First-principles data

According to rev-vdW-DF2, SnFBr [C2/m] has a mass per unit volume of 4.575 g/cm3, a mean nearest-neighbour distance of 2.454 Å, an a-axis length of 10.76 Å, a b of 4.061 Å, a c-axis length of 7.472 Å and a lattice parameter β (conventional cell) of 104.7 deg. According to r2SCAN+rVV10, SmRb₃Sb₂ [Ibam, no. 72] has a mass per unit volume of 3.86 g/cm3 and an energy relative to competing phases of 38 meV atom⁻¹. At the DFT (r2SCAN) level, Ti<sub>3</sub>Tc<sub>2</sub>Sn [P-3m1] shows a mass per unit volume of 7.93 g/cm3, an energy relative to competing phases of -18 meV atom⁻¹, a cohesive energy of 5.50 eV per atom and a total density of states (TDOS) at E<sub>F</sub> of 0.19 per eV per atom. According to r2SCAN+D4, SbSiTe₃ [R3̄, no. 148] has a mass per unit volume of 5.40 g/cm3 and an energy relative to competing phases of -24 meV atom⁻¹. At the r2SCAN+rVV10 level, amorphous Si32As24Se44 (remark: a learned potential made the glass) shows a mass density ρ<sub>m</sub> of 3.507 g/cm3, a Young's modulus of elasticity of 20.354 GPa, an average coordination number Z of 2.877, an average bond length of 2.348 Å and a formation energy of -0.223 eV per atom. According to DFT (r2SCAN), RuZn5 [Immm] has a mass per unit volume of 8.73 g/cm3, an energy relative to competing phases of 28 meV atom⁻¹, a cohesive energy of 2.41 eV per atom and a total density of states (TDOS) at E<sub>F</sub> of 0.31 per eV per atom. Measurements on BiVO4 (pucherite, Pbcn) find a density of 6.69 g/cm³. According to DFT (r2SCAN), BiVO4 [C2] has a mass per unit volume of 6.87 g/cm3, an energy relative to competing phases of 140 meV atom⁻¹ and a cohesive energy of 5.03 eV per atom. At the DFT (r2SCAN) level, AuScW2O8 [P2/c] shows a mass per unit volume of 8.31 g/cm3, an energy relative to competing phases of 136 meV atom⁻¹ and a cohesive energy of 6.08 eV per atom. At the a learned potential level, As<sub>32</sub>Sb<sub>15</sub>Te<sub>29.7</sub>S<sub>23.3</sub> glass shows a ρ<sub>mass</sub> of 4.766 g/cm3, a total atom concentration of 32.768 atoms/nm³ and a MCN of 2.589. According to DFT (r2SCAN), Y<sub>2</sub>Cu<sub>15</sub> [R-3m] has a mass per unit volume of 8.14 g/cm3, an energy relative to competing phases of 24 meV atom⁻¹, a cohesive energy of 4.03 eV per atom and a total density of states (TDOS) at E<sub>F</sub> of 0.40 per eV per atom. According to DFT (r2SCAN), Ba<sub>2</sub>Ir<sub>3</sub>PdSn<sub>4</sub> [P-4m2] has a mass per unit volume of 10.1 g/cm3. According to r2SCAN+rVV10, CoC2N4H2 [Pnnm] has a mass per unit volume of 2.61 g/cm3, an energy relative to competing phases of 169 meV atom⁻¹ and a cohesive energy of 4.88 eV per atom. At the a learned potential level, As<sub>18</sub>Se<sub>82</sub> glass shows a ρ<sub>mass</sub> of 4.147 g/cm3, a total atom concentration of 31.92 atoms/nm³ and a MCN of 2.184. At the DFT (r2SCAN) level, GaAl<sub>3</sub> [Cmmm] shows a mass per unit volume of 3.875 g/cm3, a mean nearest-neighbour distance of 2.831 Å, an a-axis length of 5.715 Å, a b of 7.959 Å, a c-axis length of 2.839 Å and a mean distance d<sub>avg</sub> of the 12 nearest atoms from the Ga site of 2.837 Å. At the r2SCAN+rVV10 level, (O<sub>2</sub>)PtF<sub>6</sub> [R-3] shows a mass per unit volume of 4.71 g/cm3. At the DFT (r2SCAN) level, non-crystalline Fe<sub>58</sub>Co<sub>28</sub>Zr<sub>14</sub> (remark: a learned potential made the glass; some cells are partly ordered) shows a dens. of 7.80 g/cm3. According to r2SCAN+D3(BJ), NbW<sub>2</sub>S<sub>3</sub>TeSe<sub>2</sub> [Cm] has a mass per unit volume of 7.525 g/cm3, a mean nearest-neighbour distance of 2.467 Å, an a-axis length of 13.03 Å, a b of 3.335 Å, a c-axis length of 9.983 Å and a lattice parameter β (conventional cell) of 121.0 deg. At the DFT (r2SCAN) level, Ho<sub>5</sub>S<sub>4</sub> [R-3m] shows a mass per unit volume of 7.94 g/cm3 and a total density of states (TDOS) at E<sub>F</sub> of 0.52 per eV per atom. At the optB86b-vdW level, Pt<sub>14</sub>Te<sub>25</sub> [P3] shows a mass per unit volume of 10.30 g/cm3, an energy relative to competing phases of 23 meV atom⁻¹ and a total density of states (TDOS) at E<sub>F</sub> of 0.35 per eV per atom. At the DFT (r2SCAN) level, CaRuO<sub>4</sub>F [C2/m] shows a mass per unit volume of 3.18 g/cm3. At the r2SCAN+rVV10 level, Al<sub>2</sub>O<sub>2</sub>(CN<sub>2</sub>) [Cmc2<sub>1</sub>] shows a mass per unit volume of 2.15 g/cm3, an energy relative to competing phases of 123 meV atom⁻¹ and a cohesive energy of 6.16 eV per atom. According to DFT (r2SCAN), barium gadolinium niobate double perovskite [I4/m] has a mass per unit volume of 6.71 g/cm3. At the r2SCAN+rVV10 level, Ge<sub>36</sub>Te<sub>39</sub>Se<sub>25</sub> glass (remark: a learned potential made the glass) shows a mass density ρ<sub>m</sub> of 5.067 g/cm3, a Young's modulus of elasticity of 22.356 GPa, an average coordination number Z of 2.720, an average bond length of 2.564 Å and a formation energy of -0.032 eV per atom. According to r2SCAN+rVV10, 58.7Al<sub>2</sub>O<sub>3</sub>-41.3SrO glass (mol%) (remark: a learned potential made the glass) has a mass density ρ<sub>m</sub> of 3.443 g/cm3, a Young's modulus of elasticity of 98.126 GPa, an avg. CN of cations of 4.929, an average bond length of 2.084 Å and a formation energy of -3.258 eV per atom. At the DFT (r2SCAN) level, non-crystalline Ni<sub>57</sub>W<sub>43</sub> (remark: a learned potential made the glass) shows a mass density ρ<sub>m</sub> of 14.479 g/cm3, an average coordination number Z of 12.308, an average bond length of 2.629 Å and a formation energy of 0.184 eV per atom. According to r2SCAN+rVV10, Ho2AlS [R-3m] has a mass per unit volume of 7.05 g/cm3, an energy relative to competing phases of 100 meV atom⁻¹ and a total density of states (TDOS) at E<sub>F</sub> of 0.42 per eV per atom. According to DFT (r2SCAN), Fe<sub>2</sub>Au<sub>3</sub>B [P2<sub>1</sub>/m] has a mass per unit volume of 14.46 g/cm3, an energy relative to competing phases of 107 meV atom⁻¹, a cohesive energy of 4.31 eV per atom and a total density of states (TDOS) at E<sub>F</sub> of 0.41 per eV per atom. At the r2SCANh level, NaCa23Sn4O32 [Cmmm] shows a mass per unit volume of 3.73 g/cm3 and an energy relative to competing phases of 40 meV atom⁻¹. At the DFT (r2SCAN) level, La<sub>2</sub>Co<sub>2</sub>Ag [Cmmm] shows a mass per unit volume of 7.36 g/cm3. Experiment gives AgBiS2 (matildite, P-3m1) a density of 6.9 g/cm³ (specific gravity of mineral). At the DFT (r2SCAN) level, silver bismuth disulfide [P-4m2] shows a mass per unit volume of 5.651 g/cm3, a mean nearest-neighbour distance of 2.600 Å, an a-axis length of 4.446 Å, a c-axis length of 5.664 Å and a mean distance d<sub>avg</sub> of the 4 nearest atoms from the Bi site of 2.714 Å. When InSe (phase not stated) is measured, the density is 5.55 g/cm³. According to r2SCAN+rVV10, indium(II) selenide [P6<sub>3</sub>/m] has a mass per unit volume of 4.34 g/cm3 and a cohesive energy of 3.27 eV per atom. According to rVV10, Cu<sub>2</sub>Br<sub>3</sub>Cl [Pm] has a mass per unit volume of 4.511 g/cm3, a mean nearest-neighbour distance of 2.406 Å, an a-axis length of 6.815 Å, a b of 3.480 Å, a c-axis length of 7.004 Å and a lattice parameter β (conventional cell) of 117.0 deg.